{"compound": "CaMnN2", "space_group": "P21/c", "system": "double counting: following, bands: pbesol, kelvin: 600", "method": "PBEsol+DMFT at 600 K", "magnetic-ion character at the poorer band edge in DMFT, set to 0 if gapless or if a wide band determines the gap [%]": 0.00}